formula	space group	theory	formation energy relative to the convex hull [meV/atom]	E_coh per atom [eV atom⁻¹]	Fermi-level density of states [per eV per atom]	Sommerfeld constant without mass enhancement [mJ/(mol K²)]	crystal density [g/cm³]	DFT+SOC formation energy [eV atom⁻¹]
Ba2Au4In3Sb	#115	r2SCAN	89	3.39	0.63	14.9	9.53	-0.650